Simulation summary

hybrid DFT (HSE06) predicts that Al on Zn's site next to a vacancy of In in InGaZnO4 in P2/m (an ordered alloy) (remark: Al_Zn–v_In can rearrange into a lower defect) has a pair binding energy (Al_Zn[+] + V_In[2-] → (Al_Zn–V_In)[-], positive = bound) of 0.76 eV and a pair binding energy (Al_Zn[+] + V_In[3-] → (Al_Zn–V_In)[2-], positive = bound) of 0.94 eV.
r2SCAN with HSE06 band edges gives Sn at the Sb position (SnSb) in Ti₂Ni₂GaSb in I4̄2d, No. 122 (growth conditions giving the lowest defect formation energy) a ΔEf(q = 0) with the Fermi energy at the VBM of 0.77 eV and a ΔEf(q = -1) with the Fermi energy at the VBM of 0.80 eV.
DFT (r2SCAN) predicts that AlVO4 in P2/c has a formation energy from the elements of -2.80 eV atom⁻¹.
r2SCAN+U gives Cs₂TlNpBr₆ in Pmmn, No. 59 a dNN(Np–Br) of 2.88 angstrom, a dNN(Tl–Br) of 3.24 angstrom and a dNN(Cs–Br) of 3.69 angstrom.
DFT (r2SCAN) gives MnCu₄ in I4/m, No. 87 a bare plasma frequency ωpl of 7.08 eV, a Fermi velocity vF (rms) of 8.59 ×10⁵ m/s, a ρ0λ product of 9.20 ×10⁻¹⁶ Ω m², a minimum plasma energy ħω_p of 7.07 eV, a largest intraband plasma frequency of 7.10 eV and a ρλ product along the best axis of 9.08 ×10⁻¹⁶ Ω m².
DFT (r2SCAN) gives Pt₅Zn in Cmmm, No. 65 a cell volume per atom of 14.9 Å3/atom.
r2SCAN with spin–orbit coupling predicts that NaTlCrO4 in P21/m has an Eg (r2SCAN+SOC) of 2.88 eV.
DFT (r2SCAN) predicts that YPd2Sn2 in I4/mmm has a formation energy from the elements of -0.69 eV atom⁻¹.
DFT (r2SCAN) predicts that VInF₃ in Pm3̄m, No. 221 has a maximum atom-resolved spin moment of 2.671 μ_B and a median optical transition energy of 6.171 eV.
DFT (r2SCAN) gives HoBi₂O₄Cl in P4/mmm, No. 123 (for T = 300 K) a median speed of the phonons responsible for heat conduction along the hardest heat-flow direction of 1.2 km s⁻¹ and a median phonon lifetime (heat-carrying modes, minimum-κ direction) of 24 ps.
r2SCAN+rVV10 gives C19H13ClN2 in P-1 a formation energy from the elements of 0.02 eV atom⁻¹.
r2SCAN+U gives Zn₂V₃O₈ in P1, No. 1 a C24 of -5.1 GPa, a C25 of 9.8 GPa, a C26 of 15.4 GPa, a C34 of 27.6 GPa, a C35 of -14.4 GPa and a C36 of 5.7 GPa.
DFT (r2SCAN) gives ZrFe₆Sn₆ in P6/mmm, No. 191 a cell volume per atom of 17.1 Å3/atom.
r2SCAN+U gives Cs₂CuF₄ in Cmce, No. 64 a μ_0M_s of 0.086 T.
DFT (r2SCAN) gives α-BaAlF₅ an average Ba Bader charge of 1.76 e, an average Al Bader charge of 2.64 e and an average F Bader charge of -0.88 e.
r2SCAN+U gives Ga₂V₃O₈ in C2/c, No. 15 a one-dimensional r.m.s. amplitude of vibration of gallium atoms at 0 K of 0.036 angstrom, a one-dimensional r.m.s. amplitude of vibration of vanadium atoms at 0 K of 0.038 angstrom and a one-dimensional r.m.s. amplitude of vibration of oxygen atoms at 0 K of 0.053 angstrom.
DFT (r2SCAN) predicts that Ba₂ScAuO₄ in P4/mmm, No. 123 has a formation energy from the elements of -2.77 eV atom⁻¹.
hybrid DFT (HSE06) gives CaGa2O4 in P21 a lowest Γ-point phonon frequency excluding acoustic modes (imaginary reported as negative) of 68.02 cm-1.
r2SCAN with HSE06's shift predicts that germanium-antimony-tellurium glass (38 at.% Ge, 28 at.% Sb and 34 at.% Te) (remark: a learned potential made the glass) has a real part of the refractive index at 1550 nm of 5.316.
DFT-PBEsol gives Ta₆Cd₃Ag in Amm2, No. 38 a lowest Γ-point phonon frequency excluding acoustic modes (imaginary reported as negative) of 45.98 cm-1.
DFT (r2SCAN) predicts that Ta5W11 in Pm has a formation energy from the elements of -0.09 eV atom⁻¹.
r2SCAN with spin–orbit coupling gives electrons in AgScTe2 in P-3m1 (remark: The undoped crystal's own electrons and holes change the coefficient by 10 μV/K or more up to 10¹⁸ per cm³ at 300 K, up to 10²⁰ at 600 K and up to 10²⁰ at 900 K, and the second set's often at heavier doping and lower temperature too. Those values, of which some even have their sign reversed, hang on the gap, and on giving electrons and holes the same relaxation time. r2SCAN usually makes a gap too narrow. HSE06 gives these bands a gap of 0.52 eV) a 900 K Seebeck coefficient when doped to 1e+18 carriers per cubic centimeter of 25 uV/K, a 900 K Seebeck coefficient when doped to 1e+19 carriers per cubic centimeter of -16 uV/K, a 900 K Seebeck coefficient when doped to 1e+20 carriers per cubic centimeter of -237 uV/K and a 900 K Seebeck coefficient when doped to 1e+21 carriers per cubic centimeter of -153 uV/K.
r2SCAN+U gives CrNbO₄ in C2/m, No. 12 a cell volume per atom of 12.5 Å3/atom.
r2SCAN with HSE06 band edges predicts that C at the O position (CO) in Ba₈In₈O₁₉ in Cm, No. 8 (Wyck. 4b, frac. coords. 0.28 0.39 0.22) has a transition level ε(+/0) measured from the VBM of 1.95 eV, a transition level ε(+/0) measured down from the CBM of 0.56 eV, a transition level ε(0/2-) measured from the VBM of 2.08 eV and a transition level ε(0/2-) measured down from the CBM of 0.43 eV.
r2SCAN+U+rVV10 predicts that TlMnICl₂ in P2₁/m, No. 11 has an electron DOS effective mass of 1.4 m_e, an effective density of states in the conduction band at 300 K of 4.3e+19 per cm³, a gap to the next-higher conduction band in the same spin channel of 0.05 eV, a mh* of 1.6 m_e, a hole density-of-states effective mass of 4.6 m_e and a valence band effective density of states Nv at 300 K of 2.5e+20 per cm³.
DFT (r2SCAN) gives Ni₇GaAs₂Te₂ in I4/mmm, No. 139 a real relative permittivity (n² − k²) at 633 nm of -10 and an ε2 at 633 nm of 18.
r2SCAN+U+rVV10 gives WMo₂O₈ in C2/m, No. 12 a magnitude of the W spin magnetic moment with spin-orbit coupling of 0.64 μ_B.
hybrid DFT (HSE06) gives Ba₃YRu₂O₉ in P3̄m1, No. 164 a calculated bandgap Eg for a single spin orientation of 3.39 eV.
r2SCAN+rVV10 gives Fr3KTe2 in P-4m2 a me* of 0.29 m_e.
r2SCAN+U gives Sr₂MnHfO₆ in C2/m, No. 12 an average on-site plus induced spin moment μs per Mn of 3 μ_B.
DFT-PBEsol gives a (101) film of BaSr2In3 (about 8 Å thick ({310} on the underlying cubic axes)) (remark: doubtful) a workfunction of 2.99 eV.
DFT (r2SCAN) predicts that BaAg₃In₂ in Cmcm, No. 63 has an In 5p PDOS per atom integrated over occupied states of 2.7 and an EF-referenced center of mass of the occupied In 5p partial DOS of -2.73 eV.